{"formula": "Rb₄AuI₂Cl", "sg": "#74", "xc": "PBEsol", "cell volume V (32 atoms) [Å³]": 1384, "volume per atom [Å³]": 43.26}
{"formula": "zirconium rhenium tin sulfide (ZrReSn₂S₈)", "sg": "#12", "xc": "HSE06", "unit-cell volume (24 atoms) [Å³]": 557.5, "volume per atom [Å³]": 23.23}
{"formula": "sodium uranium selenide (NaUSe₄)", "sg": "#166", "xc": "LDA", "conventional cell volume (hexagonal axes) [Å³]": 430.0, "number of atoms in the cell": 18}
{"formula": "Sr₆AsP₃", "sg": "#8", "xc": "PET-MAD-S 1.6 (machine-learned potential)", "remark": "doubtful: it relaxed to a cell whose proportions differ from the given one's by over 8%", "volume of the conventional unit cell [Å³]": 635.9, "number of formula units Z": 2}
{"formula": "HfZr₇N₈O₄", "sg": "#44", "xc": "PBEsol", "remark": "doubtful: it relaxed to a cell whose proportions differ from the given one's by over 8%", "volume of the conventional unit cell [Å³]": 699.1, "number of atoms in the cell": 40}
{"formula": "cesium copper fluoride (CsCuF₄)", "sg": "#140", "xc": "r²SCAN", "volume of the unit cell [Å³]": 471.1, "number of formula units Z": 4, "volume per atom [Å³]": 19.63}
{"formula": "La-Au-Ga compound La₄AuGa", "sg": "#123", "xc": "SG4", "cell volume V (Z = 1) [Å³]": 165.1, "volume per atom [Å³]": 27.52}
{"formula": "Cu21OTe16", "sg": "Pm", "xc": "r²SCAN", "unit cell volume (Z = 1) [Å³]": 793.8}
{"formula": "zinc telluride (ZnTe)", "xc": "MACE-MPA-0 (machine-learned potential)", "conventional cell volume (Z = 4) [Å³]": 238.9, "volume per atom [Å³]": 29.86}
{"formula": "SiTe", "sg": "#36", "xc": "SCAN+rVV10", "unit cell volume (Z = 4) [Å³]": 228.4}
{"formula": "KYO2", "sg": "P63/mmc", "xc": "r²SCAN", "cell volume [Å³]": 128.3, "number of formula units Z": 2}
{"formula": "SrCaMgAsP", "sg": "#36", "xc": "r²SCAN", "cell volume V (Z = 4) [Å³]": 512.0}
{"formula": "Au₂ZnSiTe₄", "sg": "#121", "xc": "r²SCAN", "volume of the conventional unit cell (16 atoms) [Å³]": 470.3}
{"formula": "Cr3Si-type Mo₃Sn", "xc": "PBEsol", "volume of the unit cell (Z = 2) [Å³]": 130.0, "volume per atom [Å³]": 16.26}
{"formula": "Rb₂MgI₂Cl₂", "sg": "#139", "xc": "r2SCAN+rVV10", "unit cell volume [Å³]": 462.0, "number of atoms in the cell": 14}
{"formula": "RaPb2TeSe2", "sg": "P-3m1", "xc": "r2SCAN+rVV10", "unit cell volume [Å³]": 204.2, "number of formula units Z": 1}
{"formula": "strontium bismuth oxide (Sr₂Bi₂O₅)", "sg": "#62", "xc": "r2SCAN+rVV10", "cell volume [Å³]": 667.1, "number of formula units Z": 4}
{"formula": "chromium niobium oxide (CrNbO₅)", "sg": "#4", "xc": "r2SCAN+U+rVV10", "cell volume V [Å³]": 162.0, "number of formula units Z": 2, "volume per atom [Å³]": 11.57}
{"formula": "Rb2CoO3", "sg": "Cmce", "xc": "r²SCAN", "remark": "not the ground state; doubtful", "cell volume (Z = 8) [Å³]": 910.1}
{"formula": "LiNiSi2O6", "sg": "C2/c", "xc": "r2SCAN+U", "unit cell volume (Z = 4) [Å³]": 394.8}
{"formula": "silver palladium telluride (AgPd₂Te₄)", "sg": "#227", "xc": "r2SCAN+rVV10", "unit-cell volume (56 atoms) [Å³]": 1482}
{"formula": "strontium magnesium iridium oxide (SrMgIrO₆)", "sg": "#149", "xc": "r²SCAN", "unit cell volume (Z = 1) [Å³]": 124.3, "volume per atom [Å³]": 13.81}
{"formula": "copper gallium oxide (CuGaO₂)", "sg": "#33", "xc": "r²SCAN", "cell volume (Z = 4) [Å³]": 190.6}
{"formula": "silver iron fluoride (Ag₃FeF₈)", "sg": "#1", "xc": "r2SCAN+U", "conventional cell volume [Å³]": 197.4, "number of atoms in the cell": 12}